Simulation summary

YZrO3 (space group C2) was studied in r2SCAN, where its specific heat at constant volume at 298 K equals 0.438 kJ/(kg K). In2ZnTe3S (space group P1) was studied in r2SCAN+rVV10, where its specific heat at constant volume at 298 K equals 0.235 kJ/(kg K). HgBeTe2 (space group Cm) was studied in r2SCAN+rVV10, where its specific heat at constant volume at 298 K equals 0.197 kJ/(kg K). Within r2SCAN, ZrFeTe (space group F-43m) is found to have a specific heat at constant volume at 298 K of 0.253 kJ/(kg K). tellurite (tellurium dioxide) was studied in r2SCAN+rVV10, where its specific heat at constant volume at 298 K equals 0.359 kJ/(kg K). GaCuRbF6 (space group C2) was studied in r2SCAN, where its specific heat at constant volume at 298 K equals 0.576 kJ/(kg K). Within r2SCAN+U, CrBiCa2O6 (space group Cmc21) is found to have a specific heat at constant volume at 298 K of 0.451 kJ/(kg K). TiGd2O5 (space group P21/c) was studied in r2SCAN, where its specific heat at constant volume at 298 K equals 0.354 kJ/(kg K). Within r2SCAN, lithium nitridoferrate(II) (space group P-1) is found to have a specific heat at constant volume at 298 K of 1.17 kJ/(kg K). Cs2Rb2ZnBi2 (space group R-3m) was studied in r2SCAN+rVV10, where its specific heat at constant volume at 298 K equals 0.188 kJ/(kg K). Nb2Li16ON8 (space group R-3) was studied in r2SCAN, where its specific heat at constant volume at 298 K equals 1.12 kJ/(kg K). Within r2SCAN+U, FeNiAgF6 (space group P-31c) is found to have a specific heat at constant volume at 298 K of 0.571 kJ/(kg K). Fe(C4H4N8)(SCN)2·2H2O (space group P-1) was studied in r2SCAN+rVV10, where its specific heat at constant volume at 298 K equals 0.907 kJ/(kg K). Within r2SCAN+rVV10, Cd5TeSe4 (space group P3m1) is found to have a specific heat at constant volume at 298 K of 0.240 kJ/(kg K). UCd2O5 (space group C2/c) was studied in r2SCAN, where its specific heat at constant volume at 298 K equals 0.305 kJ/(kg K). Within r2SCAN, BaPdO3 (space group P63cm) is found to have a specific heat at constant volume at 298 K of 0.338 kJ/(kg K).